Simulation summary

Compound & Space group & Theory & Main component V$_{zz}$ of the EFG tensor at Se [×10²¹ V/m²] & Asymmetry parameter η of the Se EFG tensor \\
\hline
RbCdAuSe$_{2}$ & Cmme & r²SCAN+rVV10 & -9.47 & 0.98 \\